compound & space group & system & method & work function φ [eV] \\
\hline
YAsTe(0 0 1) & Pnma & 8.0 Å film & BEEF-vdW & 5.01 \\